compound & symmetry & functional & result & observed \\
\hline
orthorhombic Cs1 S4 Si1 Sm1 & P2$_{1}$2$_{1}$2$_{1}$, orthorhombic & r²SCAN+rVV10 & shear modulus μ 14.3 GPa; modulus of elasticity in tension 36.5 GPa; transverse contraction ratio 0.27; volumetric mass density 3.87 g/cm^3; bulk modulus −V(∂P/∂V) 26.4 GPa; universal elastic anisotropy (A$_{U}$) 0.85 & Cs1 S4 Si1 Sm1 (orthorhombic): density = 3.814 g/cm³ (single crystal, X-ray density) \\
orthorhombic Fe1 Mn1 O5 Y1 & Pbam, orthorhombic & r²SCAN+U & shear modulus μ 87.3 GPa; modulus of elasticity in tension 226 GPa; transverse contraction ratio 0.29; volumetric mass density 5.25 g/cm^3; bulk modulus −V(∂P/∂V) 178 GPa; universal elastic anisotropy (A$_{U}$) 0.30 & - \\
rhombohedral Ag1 S3 Sb1 & R-3, rhombohedral & r²SCAN+rVV10 & shear modulus μ 18.5 GPa; modulus of elasticity in tension 49.1 GPa; transverse contraction ratio 0.32; volumetric mass density 4.95 g/cm^3; bulk modulus −V(∂P/∂V) 36.0 GPa; universal elastic anisotropy (A$_{U}$) 7.5 & - \\
orthorhombic Al1 Ca1 Pt1 & Pbcm, orthorhombic & r2SCAN & shear modulus μ 33.9 GPa; modulus of elasticity in tension 88.9 GPa; transverse contraction ratio 0.31; volumetric mass density 6.98 g/cm^3; bulk modulus −V(∂P/∂V) 75.6 GPa; universal elastic anisotropy (A$_{U}$) 1.1 & - \\
tetragonal C1 La4 Sn2 & I4/mmm, tetragonal & r2SCAN & shear modulus μ 31.1 GPa; modulus of elasticity in tension 78.5 GPa; transverse contraction ratio 0.26; volumetric mass density 6.02 g/cm^3; bulk modulus −V(∂P/∂V) 55.4 GPa; universal elastic anisotropy (A$_{U}$) 0.33 & - \\
trigonal Cr1 Cu1 Te2 & P-3m1, trigonal & r2SCAN & shear modulus μ 19 GPa; modulus of elasticity in tension 52 GPa & - \\
Cr3V(PO4)6 & P1 & r²SCAN+U & shear modulus μ 46.1 GPa; modulus of elasticity in tension 111 GPa; transverse contraction ratio 0.20; volumetric mass density 3.09 g/cm^3; bulk modulus −V(∂P/∂V) 62.5 GPa; universal elastic anisotropy (A$_{U}$) 0.48 & - \\
cubic Hf2 Mo1 Pt1 & Fm-3m, cubic & r2SCAN & shear modulus μ 89.7 GPa; modulus of elasticity in tension 232 GPa; transverse contraction ratio 0.30; volumetric mass density 15.1 g/cm^3; bulk modulus −V(∂P/∂V) 189 GPa; universal elastic anisotropy (A$_{U}$) 0.09 & - \\
monoclinic Cu2 Rb2 Sn1 Te4 & C2/c, monoclinic & r2SCAN & shear modulus μ 9 GPa; modulus of elasticity in tension 24 GPa & - \\
tetragonal Bi1 Ni2 Y5 & I4/mcm, tetragonal & r2SCAN & shear modulus μ 22.2 GPa; modulus of elasticity in tension 59.5 GPa; transverse contraction ratio 0.34; volumetric mass density 6.39 g/cm^3; bulk modulus −V(∂P/∂V) 62.6 GPa; universal elastic anisotropy (A$_{U}$) 0.73 & - \\
tetragonal Ba5 Mn4 O21 Sm8 & I4/m, tetragonal & r²SCAN+U & shear modulus μ 56.9 GPa; modulus of elasticity in tension 147 GPa; transverse contraction ratio 0.30; volumetric mass density 6.98 g/cm^3; bulk modulus −V(∂P/∂V) 119 GPa; universal elastic anisotropy (A$_{U}$) 0.29 & - \\
La6Pt13Ga4 & Im-3m & r2SCAN & shear modulus μ 41.0 GPa; modulus of elasticity in tension 112 GPa; transverse contraction ratio 0.37; volumetric mass density 13.1 g/cm^3; bulk modulus −V(∂P/∂V) 139 GPa; universal elastic anisotropy (A$_{U}$) 0.91 & - \\
monoclinic As4 Cr3 Fe1 & P2/m, monoclinic & r2SCAN & shear modulus μ 57.4 GPa; modulus of elasticity in tension 144 GPa; transverse contraction ratio 0.26; volumetric mass density 6.38 g/cm^3; bulk modulus −V(∂P/∂V) 99.3 GPa; universal elastic anisotropy (A$_{U}$) 0.65 & - \\
rhombohedral Ca1 In4 Mn1 Se8 & R3m, rhombohedral & r²SCAN+rVV10 & shear modulus μ 10.9 GPa; modulus of elasticity in tension 30.8 GPa; transverse contraction ratio 0.41; volumetric mass density 5.25 g/cm^3; bulk modulus −V(∂P/∂V) 56.9 GPa; universal elastic anisotropy (A$_{U}$) 4.4 & - \\
orthorhombic Cd1 Hg2 Se2 Te1 & Cmc2$_{1}$, orthorhombic & r²SCAN+rVV10 & shear modulus μ 12.6 GPa; modulus of elasticity in tension 34.8 GPa; transverse contraction ratio 0.38; volumetric mass density 7.20 g/cm^3; bulk modulus −V(∂P/∂V) 48.7 GPa; universal elastic anisotropy (A$_{U}$) 0.34 & - \\
monoclinic C2 Ca2 Ni1 & C2/c, monoclinic & r2SCAN & shear modulus μ 23.9 GPa; modulus of elasticity in tension 63.8 GPa; transverse contraction ratio 0.34; volumetric mass density 3.17 g/cm^3; bulk modulus −V(∂P/∂V) 60.2 GPa & - \\
hexagonal Al1 C2 Cr2 Ti1 & P6$_{3}$/mmc, hexagonal & r2SCAN & shear modulus μ 136 GPa; modulus of elasticity in tension 320 GPa & shear modulus = 133 GPa (ceramic), Young's modulus = 315 GPa (ceramic) \\
monoclinic Ca1 Cu1 O7 P2 & P2$_{1}$/c, monoclinic & r2SCAN & shear modulus μ 42.7 GPa; modulus of elasticity in tension 108 GPa; transverse contraction ratio 0.26; volumetric mass density 3.56 g/cm^3; bulk modulus −V(∂P/∂V) 72.2 GPa; universal elastic anisotropy (A$_{U}$) 0.44 & - \\
Mg14GaBi & Amm2 & r2SCAN & shear modulus μ 17.7 GPa; modulus of elasticity in tension 46.6 GPa; transverse contraction ratio 0.31; volumetric mass density 2.84 g/cm^3; bulk modulus −V(∂P/∂V) 41.3 GPa; universal elastic anisotropy (A$_{U}$) 0.22 & - \\
hexagonal Co3 Ge1 U2 & P6$_{3}$/mmc, hexagonal & r2SCAN & shear modulus μ 71 GPa & - \\
Sc3Mg3Pd2Pt & P-62m & r2SCAN & shear modulus μ 23.2 GPa; modulus of elasticity in tension 64.0 GPa; transverse contraction ratio 0.38; volumetric mass density 5.94 g/cm^3; bulk modulus −V(∂P/∂V) 90.8 GPa; universal elastic anisotropy (A$_{U}$) 0.31 & - \\
tetragonal Al4 Ba1 Pt4 & I4/m, tetragonal & r2SCAN & shear modulus μ 34.3 GPa; modulus of elasticity in tension 93.5 GPa; transverse contraction ratio 0.36; volumetric mass density 9.58 g/cm^3; bulk modulus −V(∂P/∂V) 114 GPa; universal elastic anisotropy (A$_{U}$) 1.7 & - \\
BaHf(BO3)2 & R-3c & r2SCAN & shear modulus μ 38 GPa; modulus of elasticity in tension 101 GPa & - \\
KCu2Se2 & I4/mmm & r2SCAN & shear modulus μ 15.9 GPa; modulus of elasticity in tension 41.8 GPa; transverse contraction ratio 0.32; volumetric mass density 5.02 g/cm^3; bulk modulus −V(∂P/∂V) 37.5 GPa; universal elastic anisotropy (A$_{U}$) 0.71 & - \\